DFT results

AgRh4Sc5 (space group No. 123) was studied in DFT (r2SCAN), where its shear modulus equals 55.1 GPa, its Young's modulus equals 145 GPa, its Poisson ratio equals 0.31, its density equals 7.17 g/cm³, its hydrostatic bulk modulus equals 130 GPa and its universal anisotropy index equals 0.09.
In5ZnZr6 (space group No. 65) was studied in DFT (r2SCAN), where its shear modulus equals 49.8 GPa, its Young's modulus equals 128 GPa, its Poisson ratio equals 0.29, its density equals 7.69 g/cm³, its hydrostatic bulk modulus equals 101 GPa and its universal anisotropy index equals 1.3.
Within DFT (r2SCAN), InAg3Ba2 (space group No. 8) is found to have a shear modulus of 12 GPa and a Young's modulus of 33 GPa.
Sc2Ge5 (space group No. 59) was studied in DFT (r2SCAN), where its shear modulus equals 59.7 GPa, its Young's modulus equals 145 GPa, its Poisson ratio equals 0.22, its density equals 5.84 g/cm³, its hydrostatic bulk modulus equals 84.7 GPa and its universal anisotropy index equals 0.31.
Within r2SCAN+rVV10, Ce2Cs2S5 (space group No. 64) is found to have a shear modulus of 19.8 GPa, a Young's modulus of 51.8 GPa, a Poisson ratio of 0.30, a density of 4.68 g/cm³, a hydrostatic bulk modulus of 43.3 GPa and a universal anisotropy index of 1.0.
barium tellurate (space group No. 14) was studied in DFT (r2SCAN), where its shear modulus equals 29 GPa and its Young's modulus equals 73 GPa.
Within DFT (r2SCAN), Ga12AgSc4 (space group No. 229) is found to have a shear modulus of 39.9 GPa, a Young's modulus of 104 GPa, a Poisson ratio of 0.30, a density of 6.32 g/cm³, a hydrostatic bulk modulus of 86.0 GPa and a universal anisotropy index of 0.00.
TlFeS2O8 (space group No. 148) was studied in r2SCAN+U, where its shear modulus equals 24.2 GPa, its Young's modulus equals 57.6 GPa, its Poisson ratio equals 0.19, its density equals 4.47 g/cm³, its hydrostatic bulk modulus equals 27.6 GPa and its universal anisotropy index equals 2.2.
Within DFT (r2SCAN), YBaSi2 (space group No. 63) is found to have a shear modulus of 39.4 GPa, a Young's modulus of 94.2 GPa, a Poisson ratio of 0.19, a density of 4.32 g/cm³, a hydrostatic bulk modulus of 50.9 GPa and a universal anisotropy index of 0.27.
IrYCaGe2 (space group No. 12) was studied in DFT (r2SCAN), where its shear modulus equals 40.7 GPa, its Young's modulus equals 106 GPa, its Poisson ratio equals 0.30, its density equals 7.33 g/cm³ and its hydrostatic bulk modulus equals 88.2 GPa.
Within DFT (r2SCAN), Cr4CoTe8 (space group No. 164) is found to have a shear modulus of 23.8 GPa, a Young's modulus of 60.4 GPa, a Poisson ratio of 0.27, a density of 6.54 g/cm³, a hydrostatic bulk modulus of 41.9 GPa and a universal anisotropy index of 0.60.
Within r2SCAN+U, CrYGeO5 (space group No. 55) is found to have a shear modulus of 95.0 GPa, a Young's modulus of 243 GPa, a Poisson ratio of 0.28, a density of 5.52 g/cm³, a hydrostatic bulk modulus of 184 GPa and a universal anisotropy index of 0.29.